Simulation summary

crystal, space group, case, method, electron mobility averaged over all directions at 300 K [cm2/V·s], "electron mobility (strain-plane average, 300 K) [cm2/V·s]", mobility of electrons along the normal to the strained plane at T = 300 K [cm2/V·s], one-third of the trace of the hole mobility tensor at 300 K [cm2/V·s], mean μp within the strained plane at T = 300 K [cm2/V·s], out-of-plane hole mobility at 300 K (normal to the strain plane) [cm2/V·s]
GaZnAsS, "R3m, No. 160", +1.5% biaxial strain in the (0001) plane, PBEsol on HSE06 bands + SOC, 1218, 1249, 1156, 256.3, 357.9, 53.27